Formula  Symmetry  Method  Result
CaTa₂O₆  C2/m  r2SCAN+D3(BJ)-ATM  cell volume V 245.6 Å³; number of atoms in the cell 18
Pb4V2O4(Se2O5)(SeO3)4  Fdd2  SCAN  volume of the unit cell (Z = 8) 3984 Å³